First-principles data

When a dilute As solute in ScMnSi2 (Pbam) is calculated with r2SCAN meta-GGA (remark: it replaces Si), the enthalpy of solution at saturation is 0.93 eV and the solute relaxation volume is 2.6 Å³ per solute atom.